Computed values

BaSr2CaSb2O in I4mm, No. 107, free carriers (electrons); HSE06 + spin-orbit coupling; thermoelectric power at 900 K and a carrier density of 1e+18 cm⁻³: -495 μV K⁻¹; thermoelectric power at 900 K and a carrier density of 1e+19 cm⁻³: -300 μV K⁻¹; thermoelectric power at 900 K and a carrier density of 1e+20 cm⁻³: -131 μV K⁻¹
CaRhP in I41md, No. 109; DFT-r2SCAN; calculated band gap Eg: 0.00 eV
Ba2NiTe4O10Cl2 in P-1, No. 2; DFT-HSE06; maximum absolute local magnetic moment on Ni (atomic-sphere integration): 1.69 Bohr magnetons
HfPdNi2Ge2 in P4mm, No. 99, (001) plane strained biaxially by +1%; DFT (LDA); mean density of states in a window of roughly ±0.2 eV centred on EF: 0.956 states/eV per atom; E_strain: 1.017 meV/atom; mean biaxial stress (tension positive): 1.337 GPa
Tl2PtI4 in P4/mmm; DFT-HSE06; calculated band gap Eg: 1.56 eV
ScSbSe3 in R3m, No. 160, at 600 kelvin; r2SCAN+rVV10; median group velocity of heat-carrying phonons along the direction of highest thermal conductivity: 1.6 km s⁻¹; κ-weighted median phonon lifetime for transport along the most conductive direction: 6.2 ps
Sr2SnO4 in Cmce, No. 64, neutral point defect V(Sr), Sr-rich limit; DFT-r2SCAN; formation energy before relaxation: 10.32 eV; Δμ_tot: 2 Bohr magnetons
ordered AgGaTe0.5Se1.5 in C2, No. 5, point defect F(Te), at the allowed chemical potentials that minimize its formation energy; r2SCAN+rVV10 with HSE06 band edges; formation energy at the VBM for charge state +1: 0.93 eV; formation energy at the VBM for charge state 0: 2.25 eV; formation energy at the VBM for charge state -1: 2.79 eV